With HSE06, we obtain for the (101̄0) surface plane of C14 Laves phase Tc₂Sc in No. 194 (slab thickness = 13.5 Å) (remark: doubtful: it includes the strain energy of another functional's geometry) a surface energy of 2.26 J/m².